## Ag4S2F3 (No. 15)
r2SCAN results
shortest S–S bond length: 2.05 angstrom
shortest Ag–F bond length: 2.29 angstrom

## MgZrMoO6 (No. 102)
r2SCAN results
shortest Mo–O bond length: 1.90 angstrom
shortest Zr–O bond length: 2.07 angstrom
shortest Mg–O bond length: 2.08 angstrom